Computed values

* CdScGaSe2Te2 [C2]: DFT-PBEsol (remark: doubtful) directionally averaged hole effective mass (harmonic mean) 1.282 m0